Simulation summary

With r2SCAN with HSE06 band edges, we obtain for a Snᵢ center in Ca₂SnO₄ (Pbam) (remark: further charges may be stable) a (1+/0) charge transition level above the VBM of 3.37 eV and a donor ionization energy (1+/0) of 1.13 eV. Calculations on the Ba₂Bi₂O₅(101̄) surface (P2₁/c) (outermost layer BaO, subsurface Bi, from the bulk band edges) with DFT-HSE06 yield a surface electron affinity (EA) of 1.56 eV. Calculations on IrGe (Pnma) with DFT-r2SCAN yield an electric field gradient Vzz at Ge of -7.15 ×10²¹ V/m², an EFG asymmetry parameter η at the Ge site of 0.48, a magnitude of the Ge quadrupole coupling constant of 33.9 MHz and a highest Ge NQR frequency of 5.54 MHz. Calculations on a F_O center in AgVO₃·H₂O (Pnma) (site 4c at 0.45 0.25 0.84) with r2SCAN+rVV10 with HSE06 band edges (remark: further charges may be stable) yield a (1+/0) charge transition level above the VBM of 1.46 eV and a donor ionization energy (1+/0) of 1.87 eV.